Bi3Ga gate on amorphous SiO2 | r²SCAN (remark: a learned potential made the glass) | effective work function of the metal on the dielectric 4.12 eV | separated-electrode WF 4.12 eV | unrelaxed Wad 0.098 J m⁻²
FeAsTe in P21, monoclinic | r²SCAN | effective mass of conduction electrons along a direction inclined 3° to the reciprocal lattice vector a* 2.2 m0 | conduction-band effective mass at 3° from the c axis 3.2 m0 | me* along b 3.7 m0
CsKIn2O2 in Cm, monoclinic | r²SCAN | lowest zone-center optical phonon frequency (negative if imaginary) 54.22 cm⁻¹ | mean electronic dielectric constant ε∞ 5.104 | n_avg (long-wavelength limit, mean over directions) 2.259
KYO2 in R-3m, rhombohedral | HSE | calculated bandgap 5.62 eV
ordered CrSe0.5S1.5 in P3m1, trigonal | HSE | calculated smallest direct gap 0.73 eV
CdSn0.35Ge0.65As2 in I-42d, random alloy | r2SCAN+rVV10 | volume 26.0 Å^3/atom
Fm-3m Ag(111) on C2/m AlNbO4(110) | r2SCAN+rVV10 (remark: this method failed a lab check: work of separation) | separation work 0.74 J m⁻²
LiAgBaF6 in P312, trigonal | r²SCAN | largest spin magnetic moment in an atom-centered sphere 0.96 μB
MoPt2Zn in P4/mmm, tetragonal | HSE | lowest zone-center optical phonon frequency (negative if imaginary) 91.61 cm⁻¹
Y6Cu2Ag in Immm, orthorhombic | r²SCAN | Cu–Cu nearest-neighbor distance 2.37 angstrom | NN Y–Cu separation 2.79 angstrom | NN Y–Ag separation 3.05 angstrom
CaO in Cmcm | r²SCAN | 2p orbital population per O atom (occupied states) 5.4 | oxygen 2p band centre (filled states only, valence band top at zero) -1.07 eV
GeTaF7 in P21 | r2SCAN and r2SCAN+rVV10 (remark: signs depend on the cell's orientation) | ionic Pockels tensor component r22^ion 6.91 pm/V | ionic Pockels tensor component r32^ion -3.60 pm/V | ionic Pockels tensor component r12^ion -2.01 pm/V | ionic Pockels tensor component r63^ion -1.20 pm/V | ionic Pockels tensor component r61^ion -1.31 pm/V | ionic Pockels tensor component r52^ion -0.96 pm/V
InNbCl6 in C2/m, monoclinic | HSE | calculated smallest direct gap 2.45 eV | calculated SOC-corrected band gap 2.45 eV
Sr2CeTa2N6 in I4/mmm, tetragonal | r²SCAN | formation enthalpy -1.53 eV per atom
TiP-type zirconium monoarsenide | r²SCAN | formation enthalpy -1.33 eV per atom
BaY2S4 in Pnma, orthorhombic, at 600 K | r2SCAN+rVV10 | phonon frequency below which 50% of the heat is carried 48 cm⁻¹ | phonon frequency below which 90% of the heat is carried 125 cm⁻¹
Sc4SiS4 in Cc, monoclinic | r²SCAN | volume 19.6 Å^3/atom
K2CdPuS4 in P2/m, monoclinic | r2SCAN+rVV10 | Pu local moment 4.05 μB
CuInW2O8 in C2/c, monoclinic, substitutional F on the O site, site 8f at 0.13 0.32 0.1 | HSE | trap level Et − Ev (+1/0) 0.96 eV | trap depth Ec − Et (+1/0) 0.73 eV | trap level Et − Ev (0/-1) 1.41 eV | trap depth Ec − Et (0/-1) 0.27 eV
Cd4Te3Se in R3m, interstitial H | r2SCAN+rVV10 with HSE06 band edges | trap level Et − Ev (+1/-1) 0.97 eV | trap depth Ec − Et (+1/-1) 0.22 eV
Au4In2Si in P21/m, monoclinic | r²SCAN | volume 20.7 Å^3/atom
MgCu4Al8 in I4/mmm, tetragonal | r²SCAN | formation enthalpy -0.15 eV per atom
Ca2MgIr4Ge3 in P-4m2, tetragonal | r²SCAN | CIELAB lightness 78 | redness (a*) 0.00 | CIELAB b* 1 | CIELAB chroma C* 1
NaVO2F2 in P21 | r2SCAN shifted to the HSE06 gap | refractive index for 589 nm light polarised at an angle of 16° to the a-axis 1.65 | refractive index (589 nm, 36° from c) 1.96 | refractive index n along [010] at λ = 589 nm 2.08
MnFeAl2 in Pmmm | r²SCAN | K0 116 GPa
Cu3Sn in P63/mmc, hexagonal, substitutional Mn on the Cu site, 1 in 18 | r²SCAN | lattice parameter a 5.540 angstrom | lattice constant c 4.278 angstrom | average distance from the impurity site to the 12 nearest atoms 2.726 angstrom | relative change in mean atomic volume 1.191 %
AgFe2IO6 in R3, rhombohedral | HSE06+BSE | binding energy of the first direct exciton 0.546 eV | lowest optically allowed excitonic transition energy 2.812 eV | refractive index at 589 nm including excitonic effects 2.648
Ca2CoAl4Ge2 in I4/mmm | r²SCAN | modulus of the cobalt nuclear quadrupole coupling e²Qq/h 9.63 MHz | highest Co NQR frequency 2.06 MHz | Al-site Vzz 2.95 ×10²¹ V/m² | EFG asymmetry parameter η at the Al site 0.83 | modulus of the aluminum nuclear quadrupole coupling e²Qq/h 10.4 MHz | highest Al NQR frequency 2.84 MHz
Ti3Al(0001)/Pd(111) interface | r2SCAN+rVV10 | separation work 5.47 J m⁻² | shortest interatomic distance across the interface 2.32 angstrom | work function difference (Ti3Al minus Pd) -0.98 eV
Hf2Pd2Zn3 in C2/m | r²SCAN | K0 143 GPa
tavorite lithium nickel fluorosulfate | r2SCAN+U | mean Bader basin volume V_Bader of Li 3.3 Å^3 | mean Bader basin volume V_Bader of Ni 8.8 Å^3 | mean Bader basin volume V_Bader of S 3.4 Å^3 | mean Bader basin volume V_Bader of O 14.5 Å^3 | mean Bader basin volume V_Bader of F 13.1 Å^3
Zn4(P2S6)3 in C2/m, monoclinic, substitutional N on the S site, site 4i at 0.4 0 0.12, in the growth that favours it most | r2SCAN+rVV10 with HSE06 band edges | formation energy with the Fermi level at midgap 1.40 eV